rock-salt ThC [Fm-3m] by DFT-r2SCAN => binding energy per atom relative to free atoms 7.18 eV atom⁻¹ [experimental value: cohesive energy = 7.35 eV per atom (cubic, atomization energy from thermochemical data at 298 K)]
rocksalt NbC [No. 225] by r²SCAN+rVV10 => binding energy per atom relative to free atoms 7.91 eV atom⁻¹ [experimental value: cohesive energy = 384 kcal/mol]